DFT results

Calculations on Bi (0001) on top of orthorhombic perovskite-type NaTaO3 (001) with r2SCAN+rVV10 (remark: this method failed a lab check: a work of adhesion's change between two substrates) yield a separation work of 0.31 J/m^2 and a work of adhesion Wad (at most 2γ_metal) of 0.31 J/m^2.
With r2SCAN+rVV10, we obtain for GdSb (100) on top of Cu (100), coincidence cell 4 an ideal work of separation (W_sep) of 1.89 J/m^2, a shortest distance across the interface of 2.56 Å and a Φ(GdSb) − Φ(Cu) of -0.522 eV.
Calculations on P63/mmc WS2(0001) on P63/mmc BN(0001) with r2SCAN+rVV10 yield an ideal work of separation (W_sep) of 0.341 J/m^2, a shortest distance across the interface of 3.37 Å and an interface dipole potential of 0.205 eV.
Calculations on P-3m1 Ti2O(0001) on R-3m RbLaS2(0001) with r2SCAN+rVV10 (remark: this method failed a lab check: work of separation) yield an ideal work of separation (W_sep) of 0.40 J/m^2.